First-principles data

[MACE-MPA-0 (machine-learned potential)] TaVN2 [Imm2, no. 44]: conventional cell volume = 79.72 Å³, number of formula units Z = 2, volume per atom = 9.965 Å³
[MACE-MPA-0 (machine-learned potential)] ScNiP [F-43m, no. 216]: cell volume V (12 atoms) = 180.2 Å³
[r2SCAN meta-GGA] Ba2Mg6ZnAl [R-3m]: unit cell volume (hexagonal axes, Z = 3) = 877.8 Å³
[DFT (PBEsol)] LaCu6Ag6 [Immm, no. 71]: cell volume (Z = 2) = 403.5 Å³
[r2SCAN meta-GGA] RuAl2 [I4/mmm, no. 139]: conventional cell volume = 82.33 Å³, number of atoms in the cell = 6, volume per atom = 13.72 Å³
[r2SCAN+U] Mg7Fe2O9 [Fm-3m]: unit cell volume = 2056 Å³, number of formula units Z = 12, volume per atom = 9.520 Å³
[BEEF-vdW] Ca3In2Sn [Cmmm, no. 65]: cell volume V = 355.6 Å³, number of atoms in the cell = 12
[DFT (PBEsol)] NbPdSi [Pnma, no. 62]: cell volume (Z = 4) = 177.8 Å³
[BLYP] Sn3HfO8 [Cmmm, no. 65]: volume of the unit cell = 313.0 Å³, number of atoms in the cell = 24
[DFT (PBEsol)] ScGa3O6 [P-6m2]: unit cell volume = 109.3 Å³, number of formula units Z = 1
[PET-MAD-S 1.6 (machine-learned potential)] BaZnF4 [Cmc2_1, no. 36]: cell volume = 354.1 Å³, number of formula units Z = 4
[PET-MAD-S 1.6 (machine-learned potential)] bct Si [I4/mmm, no. 139]: cell volume = 170.7 Å³, number of atoms in the cell = 8, volume per atom = 21.34 Å³
[r2SCAN meta-GGA] CaGa2As2 [R-3m, no. 166]: unit cell volume (hexagonal axes) = 343.8 Å³, number of atoms in the cell = 15
[AM05] Ta2O5 [Cmmm, no. 65]: unit cell volume = 192.8 Å³, number of atoms in the cell = 14
[DFT (PBEsol)] Ni2Cu4In7Sn [Pm, no. 6]: cell volume (14 atoms) = 265.2 Å³
[DFT (PBE)] Ta2Cr2CN3 [C2/m, no. 12]: volume of the conventional unit cell (16 atoms) = 152.5 Å³, volume per atom = 9.533 Å³